{"compound": "K2CrO4", "space_group": "Fd-3m", "method": "r2SCAN+U", "cell volume V (Z = 8) [Å³]": 906.6, "volume per atom [Å³]": 16.19}
{"compound": "cubic perovskite RuCaO3", "method": "DFT-PBE", "cell volume V [Å³]": 60.08, "number of formula units Z": 1}
{"compound": "Cu2Zn3", "space_group": "Fdd2", "method": "PET-OMAD-S (machine-learned potential)", "cell volume V [Å³]": 505.2, "number of atoms in the cell": 40}
{"compound": "wurtzite HgTe", "space_group": "P6_3mc, No. 186", "method": "PET-OMAD-S (machine-learned potential)", "cell volume V [Å³]": 138.5, "number of atoms in the cell": 4}
{"compound": "calcium palladium antimonide Ca5Pd3Sb2", "space_group": "R-3m, No. 166", "method": "r2SCAN+rVV10", "cell volume V (hexagonal axes) [Å³]": 711.9, "number of formula units Z": 3}
{"compound": "C7Si5", "space_group": "P3m1, No. 156", "method": "GFN1-xTB (tight binding)", "cell volume V [Å³]": 130.8, "number of formula units Z": 1}
{"compound": "W2S3Se", "space_group": "P3m1, No. 156", "method": "vdW-DF-C09", "cell volume V [Å³]": 108.5, "number of atoms in the cell": 6}
{"compound": "Mn", "space_group": "Fm-3m, No. 225", "method": "MACE-MPA-0 (machine-learned potential)", "cell volume V (4 atoms) [Å³]": 45.13}